Task: estimate the rVV10 result for Be<sub>3</sub>ZnAt<sub>8</sub> (C2).
Answer: volume of the unit cell 903.7 Å³ and number of atoms in the cell 24

Task: estimate the B1WC result for Sr4MgO5 (I4/m).
Answer: conventional cell volume (Z = 2) 306.7 Å³ and volume per atom 15.34 Å³

Q: What does r²SCAN give for Sr<sub>2</sub>LaF<sub>7</sub> (P3m1)?
A: The volume of the conventional unit cell (10 atoms) is 148.3 Å³.

Q: What does rev-vdW-DF2 give for SnO (tin monoxide) (Fm-3m)?
A: The volume of the conventional unit cell is 131.9 Å³ and the number of formula units Z is 4.